## pyrochlore O₇Sn₂Ta₂
r²SCANh results
volume of the conventional unit cell: 1194 Å³
number of atoms in the cell: 88

## potassium aluminium molybdate in P3̄m1, no. 164
r2SCAN meta-GGA results
unit cell volume: 187.7 Å³
number of formula units Z: 1

## palladium indium antimonide (Pd₆InSb) in P4/mmm, no. 123
r2SCAN meta-GGA results
conventional cell volume (8 atoms): 128.6 Å³

## Rh-Zn-Ga compound Rh₂ZnGa₂ in P4/mbm, no. 127
r2SCAN meta-GGA results
volume of the unit cell (10 atoms): 145.6 Å³

## AsIn₂Sb in P3m1, no. 156
GGA-PBEsol results
volume of the unit cell: 125.5 Å³
number of atoms in the cell: 4
volume per atom: 31.38 Å³

## copper cadmium titanium telluride (Cu₂CdTiTe₄) in I4̄2m, no. 121
r²SCANh results
unit cell volume: 462.9 Å³
number of atoms in the cell: 16
volume per atom: 28.93 Å³

## KMg2Zn2Bi3 in R-3m
r2SCAN meta-GGA results
cell volume (hexagonal axes, 24 atoms): 723.6 Å³
volume per atom: 30.15 Å³

## Rh-Co compound RhCo in R3̄m, no. 166
MACE-MPA-0 (machine-learned potential) results
unit-cell volume (hexagonal axes, 6 atoms): 77.76 Å³